Simulation summary

compound & symmetry & theory & resistivity times mean free path along worst axis [×10⁻¹⁶ Ω m²] \\
\hline
Sc$_4$MnRu$_3$ & No. 139 & r2SCAN & 21.2 \\